Y₆Te₅Se (C2/m) by r²SCAN+rVV10 → cell volume V (Z = 2) 676.6 Å³, volume per atom 28.19 Å³
potassium auride (Fm3̄m) by HSE06 hybrid DFT → cell volume 321.3 Å³, number of atoms in the cell 8
TlI-type tin monosulfide by rev-vdW-DF2 → unit cell volume 193.0 Å³, number of atoms in the cell 8
TiNbCo4 (F-43m) by DFT (PBEsol) → unit cell volume (24 atoms) 286.1 Å³
Ca4Sb6O19 (I23) by r2SCAN meta-GGA → unit-cell volume 790.0 Å³, number of formula units Z 2
In₂AsSb (I4̄2d) by DFT (PBEsol) → unit cell volume (16 atoms) 500.9 Å³
AlIn₂AsP₂ (I4̄m2) by r²SCAN+rVV10 → volume of the conventional unit cell 293.2 Å³, number of atoms in the cell 12, volume per atom 24.43 Å³
MoCr₂W₂ZrN₆ (P312) by MS-PBEl → conventional cell volume (Z = 1) 118.6 Å³
CsBrF₂ (R3̄m) by r2SCAN meta-GGA → unit cell volume (hexagonal axes) 371.8 Å³, number of atoms in the cell 12, volume per atom 30.98 Å³
Hf₃Te₂ (I4/mmm) by vdW-DF3-opt2 → conventional cell volume (10 atoms) 243.3 Å³
Nb₃SnC₂Ge₂ (P3m1) by DFT-LDA → conventional cell volume 137.9 Å³, number of formula units Z 1
TaNi (Pm-3m) by MS2 → unit cell volume 28.05 Å³, number of atoms in the cell 2
ε-titanium hydride by DFT (PBEsol) → volume of the unit cell 41.76 Å³, number of atoms in the cell 6
TaInOBr₄ (P4) by r2SCAN meta-GGA → conventional cell volume (Z = 1) 204.5 Å³
Lu₇TlGe₄O₂₀ (Pc) by r2SCAN meta-GGA → unit cell volume 885.1 Å³, number of formula units Z 2
TiZr₂C₃ (P3̄m1) by r2SCAN meta-GGA → conventional cell volume 72.66 Å³, number of atoms in the cell 6, volume per atom 12.11 Å³